Formula  Symmetry  Theory  Result
Y8GeP3Te4  R-3m  r2SCAN+rVV10  states at Fermi level with spin-orbit coupling 0.34 per eV per atom
Sc2Mg3Hf2  Cmmm  DFT-r2SCAN  states at Fermi level with spin-orbit coupling 0.84 per eV per atom; cohesive energy with spin-orbit coupling 3.56 eV/atom
Au3Zn2  Fdd2  DFT-r2SCAN  states at Fermi level with spin-orbit coupling 0.22 per eV per atom
HfCo3Si2  C2/m  DFT-r2SCAN  states at Fermi level with spin-orbit coupling 0.41 per eV per atom; cohesive energy with spin-orbit coupling 5.43 eV/atom